formula  symmetry  functional  result
tetragonal Cs₃Ca₂Cl₆  I4/mmm  r2SCAN+rVV10  field gradient Vzz (Ca) 0.29 ×10²¹ V/m²; field gradient's asymmetry (Ca) 0.00; quadrupole coupling size (Ca) 0.283 MHz; highest NQR line (Ca) 0.061 MHz
tetragonal Pd₅TlTe  P4/mmm  r²SCAN  field gradient Vzz (Tl) -1.90 ×10²¹ V/m²; field gradient's asymmetry (Tl) 0.00; field gradient Vzz (Te) 5.10 ×10²¹ V/m²; field gradient's asymmetry (Te) 0.00
monoclinic ScTi₂Se₄  C2/m  r²SCAN  field gradient Vzz (Sc) -2.49 ×10²¹ V/m²; field gradient's asymmetry (Sc) 0.02; quadrupole coupling size (Sc) 13.3 MHz; highest NQR line (Sc) 2.84 MHz; field gradient Vzz (Ti) -2.02 ×10²¹ V/m²; field gradient's asymmetry (Ti) 0.52
La2Ni4Ga3Sn  P-4m2  r²SCAN  field gradient Vzz (La) 3.56 ×10²¹ V/m²; field gradient's asymmetry (La) 0.10; quadrupole coupling size (La) 17.7 MHz; highest NQR line (La) 3.79 MHz; field gradient Vzz (Sn) -10.8 ×10²¹ V/m²; field gradient's asymmetry (Sn) 0.00